Simulation summary

Compound, Space group, Method, Remark, Result
ScCa₂SbO₆, "P4/mmm, No. 123", DFT-PBEsol, doubtful: two programs disagree under PBEsol, hole mass (harmonic mean over directions) 0.751 m_e
Cd2Si2AsP3, C2, DFT-PBEsol, -, volume 22 Å³/atom
TiRb₂Br₅Cl, "I4mm, No. 107", DFT-HSE06, -, computed band gap 2.6 eV
Zn₄Au₃RhLa₂, "P-4m2, No. 115", DFT-r2SCAN, -, field gradient Vzz (La) -1.45 ×10²¹ V/m²; field gradient's asymmetry (La) 0.70; quadrupole coupling size (La) 7.22 MHz; highest NQR line (La) 1.47 MHz; field gradient Vzz (Rh) 3.16 ×10²¹ V/m²; field gradient's asymmetry (Rh) 0.00
CeIrSn, P-62m, DFT-r2SCAN, -, elastic constant (C11) 191 GPa; elastic constant (C12) 85.7 GPa; elastic constant (C13) 93.6 GPa; elastic constant (C33) 192 GPa; elastic constant (C44) 56.9 GPa
TcCu₂TlCl₈, "P-1, No. 2", r2SCAN+U+rVV10, -, "sizes of spin moments (with spin-orbit coupling, Cu) 0.29 μB; sizes of spin moments (with spin-orbit coupling, Tc) 1.96 μB"
C54 TiGe₂, "Fddd, No. 70", DFT (LDA), -, density of states within about 0.2 eV of the Fermi level 0.374 states/eV per atom
C₁₂H₁₂Cl₁₂, "P-1, No. 2", rVV10, doubtful, electron effective mass 1.75 m_e
ZrRhIn, Pnma, DFT-r2SCAN, -, field gradient Vzz (Zr) 4.23 ×10²¹ V/m²; field gradient's asymmetry (Zr) 0.07; quadrupole coupling size (Zr) 18.0 MHz; highest NQR line (Zr) 5.39 MHz; field gradient Vzz (Rh) 12.4 ×10²¹ V/m²; field gradient's asymmetry (Rh) 0.36
In₃Rh₂La₃Ge, "P-62m, No. 189", DFT-r2SCAN, -, interband ε2 (3 eV) 17; interband ε2 (5 eV) 7.5
PtFe₂, "C2/m, No. 12", DFT-r2SCAN, -, states at Fermi level with spin-orbit coupling 0.68 per eV per atom; cohesive energy with spin-orbit coupling 4.97 eV/atom
Li15MnO7N, Pm, PBE0, -, computed band gap 5.2 eV
rhombohedral As(0001) on top of orthorhombic Ca₂Sn(101), -, r2SCAN+rVV10 with HSE06 band edges, this method failed a lab check: a barrier's change between two metals on one substrate, electron barrier 0.45 eV; hole barrier -0.07 eV
ZrAg₂Te₃, "P2₁/m, No. 11", r2SCAN+rVV10, -, energy above hull 44 meV/atom; cohesive energy 3.83 eV/atom; density 6.67 g/cm³; formation energy with spin-orbit coupling -0.520 eV/atom
MnK₂H₉, "P-62m, No. 189", DFT-r2SCAN, -, electron mass (in the ab plane) 5.8 m_e; electron mass (along c) 1.8 m_e
Cr₃₀U₂P₁₉, "P-6, No. 174", DFT-r2SCAN, -, magnetisation 0.12 T; spin polarisation at Fermi level 9 %